Computed values

Mo2O4(P2O7) (Pnma), F on O's site, site 4c at 0.05 0.25 0.08, in the growth that favours it most / r2SCAN with HSE06 band edges / defect formation energy ΔHD,q (q = +1, EF = EV): -2.30 eV / defect formation energy ΔHD,q (q = 0, EF = EV): 0.47 eV
LaMoO3 (Pnma), (112) surface / DFT (r2SCAN) / surface energy σ: 1.43 J/m2